Compound & Space group & System & Method & Remark & Calculated E$_{gap}$ [eV] \\
\hline
CsNa$_{2}$TlCl$_{6}$ & R3 & - & r²SCAN+rVV10 & - & 2.60 \\
Li2LaBiSe4 & P2/m & - & HSE06 & - & 1.95 \\
Sm$_{3}$Re$_{2}$O$_{9}$ & P$\bar{1}$ & - & HSE06 & 4f levels left out & 1.07 \\
MgCdZn$_{2}$Se$_{4}$ & R3m & - & HSE06 & - & 2.01 \\
LuMoO$_{4}$ & C2/c & - & HSE06 & - & 1.49 \\
Hg$_{2}$SiSe$_{4}$ & I$\bar{4}$ & - & r²SCAN+rVV10 & - & 1.14 \\
K$_{3}$BiSe$_{3}$ & P2$_{1}$3 & - & HSE06 & - & 2.87 \\
α-calcium pentafluoroaluminate & - & - & HSE06 & - & 9.63 \\
Ti$_{4}$N & Cmmm & - & r²SCAN & - & 0.00 \\
SrIr3B2 & P6/mmm & - & PBEsol+SOC & - & 0.00 \\
Zn$_{2}$CdHgS$_{3}$Se & Pm & (001) in-plane biaxial strain of +2.4% & GW (G₀W₀@HSE06) & - & 1.79 \\
Ta$_{5}$TiGa$_{2}$C$_{2}$ & Amm2 & - & r²SCAN+SOC & - & 0.00 \\
CsBaFe$_{2}$Br$_{8}$ & P1 & - & HSE06 & - & 1.40 \\
ScZr2O4N & Cmcm & - & HSE06 & - & 4.73 \\
NH$_{4}$NiGa$_{2}$(PO$_{4}$)$_{3}$·2H$_{2}$O & C2/c & - & HSE06 & - & 5.95 \\
LaPtAs & Cmcm & - & HSE06 & - & 0.00 \\